{"formula": "InGaZnO4", "sg": "P2/m", "case": "Al on Ga's site next to Zn on Ga's site, an ordered alloy", "xc": "DFT-r2SCAN", "(0/-1) CTL above the VBM [eV]": 0.21}
{"formula": "tetragonal BaTiO₃ (110) covered by orthorhombic La₂TiO₅ (001)", "xc": "r²SCAN+rVV10 with HSE06 band edges", "valence band offset (La₂TiO₅ relative to BaTiO₃) [eV]": -0.703, "conduction band offset (La₂TiO₅ relative to BaTiO₃) [eV]": 1.11}
{"formula": "cubic Na₂Se (111) with a cubic VN (100) overlayer", "xc": "r²SCAN+rVV10", "remark": "this method failed a lab check: work of separation", "ideal work of separation (W_sep) [J m⁻²]": 0.42}
{"formula": "orthorhombic Mg₂(BO₃)F", "sg": "Pnma", "case": "missing O atom (V_{O}), site 4c at 0.03 0.25 0.86, in the growth that favours it most", "xc": "r²SCAN with HSE06 band edges", "remark": "further charges may be stable", "defect formation energy of the +2 charge state for EF at the valence band edge [eV]": -4.09, "defect formation energy of the +1 charge state for EF at the valence band edge [eV]": -1.30, "defect formation energy of the 0 charge state for EF at the valence band edge [eV]": 2.10, "defect formation energy of the -1 charge state for EF at the valence band edge [eV]": 8.35, "defect formation energy of the -2 charge state for EF at the valence band edge [eV]": 14.65}
{"formula": "K3TaF8", "sg": "P63mc", "xc": "r²SCAN shifted to the HSE06 gap", "n(E ⊥ c) at 589 nm": 1.48, "index of refraction for c-polarized light (589 nm)": 1.49}
{"formula": "orthorhombic UPdGe", "sg": "Pnma", "xc": "DFT-r2SCAN", "G-modulus [GPa]": 46, "Young's modulus of elasticity [GPa]": 119}
{"formula": "trigonal CuScTe₂", "sg": "P3m1", "xc": "r²SCAN+rVV10 shifted to the HSE06 gap", "n(E ⊥ c) at 589 nm": 4.26, "index of refraction for c-polarized light (589 nm)": 4.25}
{"formula": "orthorhombic Pd₂CuGe", "sg": "Cmcm", "xc": "DFT-r2SCAN", "Pd 4d partial density of states at the Fermi level per eV per Pd atom": 0.41, "Cu 3d partial density of states at the Fermi level per eV per Cu atom": 0.12, "Ge 4s partial density of states at the Fermi level per eV per Ge atom": 0.11, "Ge 4p partial density of states at the Fermi level per eV per Ge atom": 0.55}
{"formula": "V(110) on TiAl-ended Ti3AlC(001) (antiperovskite structure)", "xc": "r²SCAN+rVV10", "separation work [J m⁻²]": 3.59, "W_adh (upper limit 2 × metal surface energy) [J m⁻²]": 3.59, "equilibrium contact angle [deg]": 76.9, "equilibrium interface separation deq [Å]": 2.17}
{"formula": "monoclinic Rb₂PbThSe₄", "sg": "P2/m", "xc": "r²SCAN+rVV10", "Pugh's ratio B/G": 1.79, "longitudinal sound velocity [km s⁻¹]": 3.30, "transverse elastic wave velocity vt [km s⁻¹]": 1.87, "average elastic wave velocity vm [km s⁻¹]": 2.08, "Debye temperature θD [K]": 193, "κ_min [W/m-K]": 0.38}
{"formula": "alpha-quartz SiO2", "sg": "P3221", "case": "C on Si's site next to a vacancy of O", "xc": "PBE0", "binding energy Eb ((C_{Si}–V_{O})⁻¹ from C_{Si}⁰ + V_{O}⁻¹, positive means attraction) [eV]": 1.71}
{"formula": "tetragonal ordered Mg₀.₅Zn₀.₅Te", "sg": "P4̄m2", "case": "Mg-on-Zn antisite (Mg_{Zn}), in the growth that favours it most", "xc": "r²SCAN+rVV10 with HSE06 band edges", "defect formation energy of the 0 charge state for EF at the valence band edge [eV]": -0.05}
{"formula": "monoclinic Rb₂CaNpO₄", "sg": "P2/m", "xc": "r²SCAN+U", "Np–O nearest-neighbor distance [Å]": 2.20, "Ca–O nearest-neighbor distance [Å]": 2.41, "Rb–O nearest-neighbor distance [Å]": 2.84}
{"formula": "orthorhombic SrAg₂SnSe₄", "sg": "I222", "xc": "r²SCAN + SOC", "remark": "The undoped crystal's own electrons and holes change the coefficient by 10 μV/K or more up to 10¹⁸ per cm³ at 300 K, up to 10¹⁹ at 600 K and up to 10¹⁹ at 900 K, and the second set's often at heavier doping and lower temperature too. Those values hang on the gap, and on giving electrons and holes the same relaxation time. r2SCAN usually makes a gap too narrow. HSE06 gives these bands a gap of 0.62 eV", "undoped thermopower S at room temperature with relaxation time inversely proportional to the DOS [μV K⁻¹]": -146, "undoped thermopower S at 600 K with relaxation time inversely proportional to the DOS [μV K⁻¹]": -79, "undoped thermopower S at 900 K with relaxation time inversely proportional to the DOS [μV K⁻¹]": -26}
{"formula": "monoclinic La₂Rh₂Ge", "sg": "C2/c", "xc": "DFT-r2SCAN", "magnetization M [μB/atom]": 0.00}
{"formula": "trigonal BaZrV₂O₈", "sg": "P3̄m1", "xc": "DFT-HSE06", "ε∞": 3.48, "index of refraction": 1.87, "linear birefringence": 0.058, "normal-incidence reflectivity from ε∞": 0.091, "αe [Å³ per formula unit]": 21.7}